Computed values

| Crystal | Symmetry | System | Theory | Remark | Result |
|---|---|---|---|---|---|
| vacancy-ordered double perovskite Cs₂TeBr₆ | Fm3̄m | holes | r²SCAN + spin-orbit coupling | - | S (600 K, doping 1e+18 cm⁻³) 739 μV/K; S (600 K, doping 1e+19 cm⁻³) 541 μV/K; S (600 K, doping 1e+20 cm⁻³) 342 μV/K; S (600 K, doping 1e+21 cm⁻³) 135 μV/K |
| Sr₃Ga₃Ge₂SbO₁₄ | P321 | holes | HSE06 + spin-orbit coupling | The holes are so heavy that they may hop rather than move in bands, which the calculation assumes | S (600 K, doping 1e+18 cm⁻³) 822 μV/K; S (600 K, doping 1e+19 cm⁻³) 624 μV/K; S (600 K, doping 1e+20 cm⁻³) 425 μV/K; S (600 K, doping 1e+21 cm⁻³) 225 μV/K |
| Sr₂Ca(AsO₄)₂ | R3̄m | holes | r²SCAN + spin-orbit coupling | - | S (600 K, doping 1e+18 cm⁻³) 815 μV/K; S (600 K, doping 1e+19 cm⁻³) 617 μV/K; S (600 K, doping 1e+20 cm⁻³) 419 μV/K; S (600 K, doping 1e+21 cm⁻³) 227 μV/K |
| gallium nitride (GaN) | - | electrons | r²SCAN + spin-orbit coupling | - | S (600 K, doping 1e+18 cm⁻³) -370 μV/K; S (600 K, doping 1e+19 cm⁻³) -184 μV/K; S (600 K, doping 1e+20 cm⁻³) -58 μV/K |
| silver cadmium aluminum selenide (AgCd₂AlSe₄) | I4̄2m | holes | HSE06 + spin-orbit coupling | - | S (600 K, doping 1e+18 cm⁻³) 688 μV/K; S (600 K, doping 1e+19 cm⁻³) 491 μV/K; S (600 K, doping 1e+20 cm⁻³) 301 μV/K; S (600 K, doping 1e+21 cm⁻³) 145 μV/K |
| zinc indium sulfide (Zn₂In₂S₅) | P6₃mc | holes | HSE06 + spin-orbit coupling | - | S (600 K, doping 1e+18 cm⁻³) 612 μV/K; S (600 K, doping 1e+19 cm⁻³) 415 μV/K; S (600 K, doping 1e+20 cm⁻³) 219 μV/K; S (600 K, doping 1e+21 cm⁻³) 24 μV/K |
| LT-Mg₂NiH₄ | - | holes | r²SCAN + spin-orbit coupling | - | S (600 K, doping 1e+18 cm⁻³) 768 μV/K; S (600 K, doping 1e+19 cm⁻³) 570 μV/K; S (600 K, doping 1e+20 cm⁻³) 372 μV/K; S (600 K, doping 1e+21 cm⁻³) 181 μV/K |
| Ti2Ni2AlSb | I-42d | electrons | HSE06 + spin-orbit coupling | - | S (600 K, doping 1e+18 cm⁻³) -621 μV/K; S (600 K, doping 1e+19 cm⁻³) -443 μV/K; S (600 K, doping 1e+20 cm⁻³) -252 μV/K; S (600 K, doping 1e+21 cm⁻³) -91 μV/K |
| ordered In₀.₂₅Al₀.₇₅Te | P6₃mc | holes | HSE06 + spin-orbit coupling | - | S (600 K, doping 1e+18 cm⁻³) 485 μV/K; S (600 K, doping 1e+19 cm⁻³) 287 μV/K; S (600 K, doping 1e+21 cm⁻³) 23 μV/K |
| Ca(OH)₂ | P2₁/c | electrons | HSE06 + spin-orbit coupling | - | S (600 K, doping 1e+18 cm⁻³) -490 μV/K; S (600 K, doping 1e+19 cm⁻³) -294 μV/K; S (600 K, doping 1e+20 cm⁻³) -121 μV/K |
| Cu₂ZrTeSe₂ | C2/m | electrons | r²SCAN + spin-orbit coupling | The undoped crystal's own electrons and holes change the coefficient by 10 μV/K or more up to 10¹⁸ per cm³ at 300 K, up to 10¹⁹ at 600 K and up to 10²⁰ at 900 K, and the second set's often at heavier doping and lower temperature too. Those values, of which some even have their sign reversed, hang on the gap, and on giving electrons and holes the same relaxation time. r2SCAN usually makes a gap too narrow. HSE06 gives these bands a gap of 0.57 eV | S (600 K, doping 1e+18 cm⁻³) 92 μV/K; S (600 K, doping 1e+19 cm⁻³) -83 μV/K; S (600 K, doping 1e+20 cm⁻³) -191 μV/K; S (600 K, doping 1e+21 cm⁻³) -36 μV/K |
| TlAlF4 | I4/mcm | electrons | r²SCAN + spin-orbit coupling | - | S (600 K, doping 1e+18 cm⁻³) -646 μV/K; S (600 K, doping 1e+19 cm⁻³) -448 μV/K; S (600 K, doping 1e+20 cm⁻³) -256 μV/K; S (600 K, doping 1e+21 cm⁻³) -98 μV/K |
| lithium niobium oxide (Li₆Nb₂O₇) | P1̄ | holes | HSE06 + spin-orbit coupling | - | S (600 K, doping 1e+18 cm⁻³) 732 μV/K; S (600 K, doping 1e+19 cm⁻³) 534 μV/K; S (600 K, doping 1e+20 cm⁻³) 336 μV/K; S (600 K, doping 1e+21 cm⁻³) 143 μV/K |
| alpha-V2O5 | Pmmn | electrons | HSE06 + spin-orbit coupling | - | S (600 K, doping 1e+18 cm⁻³) -735 μV/K; S (600 K, doping 1e+19 cm⁻³) -537 μV/K; S (600 K, doping 1e+20 cm⁻³) -340 μV/K; S (600 K, doping 1e+21 cm⁻³) -155 μV/K |
| AgZn2GaS4 | I-42m | electrons | HSE06 + spin-orbit coupling | - | S (600 K, doping 1e+18 cm⁻³) -378 μV/K; S (600 K, doping 1e+19 cm⁻³) -190 μV/K; S (600 K, doping 1e+20 cm⁻³) -60 μV/K |
| bismuth indium oxide (BiInO₃) | Pcca | electrons | r²SCAN + spin-orbit coupling | - | S (600 K, doping 1e+18 cm⁻³) -448 μV/K; S (600 K, doping 1e+19 cm⁻³) -255 μV/K; S (600 K, doping 1e+20 cm⁻³) -95 μV/K |
| Mg2Ir5SiB2 | P4/mbm | holes | HSE06 + spin-orbit coupling | - | S (600 K, doping 1e+18 cm⁻³) 7 μV/K; S (600 K, doping 1e+19 cm⁻³) 7 μV/K; S (600 K, doping 1e+20 cm⁻³) 7 μV/K |
| CuAuTeSe₃ | P2₁/m | electrons | HSE06 + spin-orbit coupling | - | S (600 K, doping 1e+18 cm⁻³) -238 μV/K; S (600 K, doping 1e+19 cm⁻³) -285 μV/K; S (600 K, doping 1e+20 cm⁻³) -121 μV/K |
| hashemite (BaCrO₄) | - | electrons | r²SCAN + spin-orbit coupling | The electrons are so heavy that they may hop rather than move in bands, which the calculation assumes | S (600 K, doping 1e+18 cm⁻³) -857 μV/K; S (600 K, doping 1e+19 cm⁻³) -659 μV/K; S (600 K, doping 1e+20 cm⁻³) -460 μV/K; S (600 K, doping 1e+21 cm⁻³) -262 μV/K |
| platinum sulfide (PtS) | P4₂/m | holes | HSE06 + spin-orbit coupling | - | S (600 K, doping 1e+18 cm⁻³) 778 μV/K; S (600 K, doping 1e+19 cm⁻³) 579 μV/K; S (600 K, doping 1e+20 cm⁻³) 382 μV/K; S (600 K, doping 1e+21 cm⁻³) 188 μV/K |
| ilmenite MgSnO₃ | - | electrons | r²SCAN + spin-orbit coupling | - | S (600 K, doping 1e+18 cm⁻³) -438 μV/K; S (600 K, doping 1e+19 cm⁻³) -245 μV/K; S (600 K, doping 1e+20 cm⁻³) -88 μV/K |
| AgBi₂CuO₂Se₂ | P4̄m2 | holes | HSE06 + spin-orbit coupling | - | S (600 K, doping 1e+18 cm⁻³) 705 μV/K; S (600 K, doping 1e+19 cm⁻³) 509 μV/K; S (600 K, doping 1e+20 cm⁻³) 316 μV/K; S (600 K, doping 1e+21 cm⁻³) 146 μV/K |
| magnesium zirconium oxide (MgZrO₃) | R3c | electrons | r²SCAN + spin-orbit coupling | - | S (600 K, doping 1e+18 cm⁻³) -831 μV/K; S (600 K, doping 1e+19 cm⁻³) -632 μV/K; S (600 K, doping 1e+20 cm⁻³) -434 μV/K; S (600 K, doping 1e+21 cm⁻³) -238 μV/K |
| barium bismuth vanadium oxide (BaBiVO₅) | P1̄ | electrons | HSE06 + spin-orbit coupling | - | S (600 K, doping 1e+18 cm⁻³) -730 μV/K; S (600 K, doping 1e+19 cm⁻³) -532 μV/K; S (600 K, doping 1e+20 cm⁻³) -334 μV/K; S (600 K, doping 1e+21 cm⁻³) -140 μV/K |